Simulation summary

## rhombohedral Bi2 Ga3 In4 P5 in R3m, rhombohedral
r2SCAN results
unit cell volume (hexagonal axes, Z = 3): 914.6 Å³

## monoclinic F6 Li1 Tl2 V1 in C2/c, monoclinic
PBE+U results
unit cell volume (Z = 4): 619.2 Å³
volume per atom: 15.48 Å³

## orthorhombic Al1 Pt5 Zn2 in Pbam, orthorhombic
PET-OMat-S (machine-learned potential) results
unit cell volume: 238.2 Å³
number of formula units Z: 2

## tetragonal Al1 Cr4 in I4/m, tetragonal
r2SCAN results
unit cell volume: 118.2 Å³
number of formula units Z: 2

## InAlSb2 in P-4m2
PET-MAD-S 1.6 (machine-learned potential) results
unit cell volume (4 atoms): 128.5 Å³
volume per atom: 32.13 Å³

## monoclinic I3 Lu1 O9 in P2₁/c, monoclinic
r2SCAN results
unit cell volume (52 atoms): 790.9 Å³
volume per atom: 15.21 Å³

## Lu2NBi in P4/nmm
LDA results
unit cell volume (Z = 2): 165.1 Å³

## LiGaSe2 in Pccm
r2SCAN+D3(BJ) results
unit cell volume: 185.6 Å³
number of formula units Z: 2

## cubic Ba1 Ca1 O6 Zr2 in Fm3̄m, cubic
PBEsol results
unit cell volume: 569.1 Å³
number of formula units Z: 4

## Ge2BiSbSe5 in Cm
PBEsol results
unit cell volume (Z = 2): 465.0 Å³
volume per atom: 25.83 Å³

## Ti5S6 in P-3m1
r2SCAN+rVV10 results
unit cell volume (11 atoms): 177.1 Å³

## Nb5Si3 in I4/mcm
PET-OMat (a learned potential that was trained on PBE), at its own relaxed structure and not DFT's results
unit cell volume: 521.6 Å³
number of formula units Z: 4

## Li2HgBr2I2 in P1
HSE06 results
unit cell volume: 238.5 Å³
number of formula units Z: 1

## monoclinic S1 Se2 Te1 Zn4 in Pm, monoclinic
PET-MAD-S 1.6 (machine-learned potential) results
unit cell volume: 186.5 Å³
number of atoms in the cell: 8

## NiAs-type TiS
r2SCAN results
unit cell volume: 59.43 Å³
number of atoms in the cell: 4

## cubic Cl8 K6 Mn1 in Fm3̄m, cubic
r2SCAN results
unit cell volume (Z = 4): 1908 Å³

## tetragonal Al1 Ga1 N2 in P4/mmm, tetragonal
PET-OMAD-S (machine-learned potential) results
unit cell volume: 35.52 Å³
number of atoms in the cell: 4

## Ni3Al4 in C2/m
LDA results
unit cell volume: 188.7 Å³
number of atoms in the cell: 14
volume per atom: 13.48 Å³

## hexagonal Al1 N2 Ti4 Zn1 in P6̄m2, hexagonal
r2SCAN results
unit cell volume (8 atoms): 104.1 Å³
volume per atom: 13.01 Å³

## monoclinic Cd1 S6 Sn5 in C2/m, monoclinic
PBEsol results
unit cell volume: 556.2 Å³
number of atoms in the cell: 24
volume per atom: 23.17 Å³

## monoclinic O8 Sc1 Ta2 Y1 in P2, monoclinic
MACE-MPA-0 (machine-learned potential) results
unit cell volume: 151.2 Å³
number of atoms in the cell: 12

## cubic Co7 Ni1 Si16 in Fm3̄m, cubic
r2SCAN results
unit cell volume (96 atoms): 1202 Å³
volume per atom: 12.52 Å³

## orthorhombic Fe2 Sb1 Sn3 in Fmm2, orthorhombic
r2SCAN results
unit cell volume: 475.4 Å³
number of formula units Z: 4

## tetragonal In1 Na1 O1 in P4/mmm, tetragonal
RPBE results
unit cell volume: 55.44 Å³
number of atoms in the cell: 3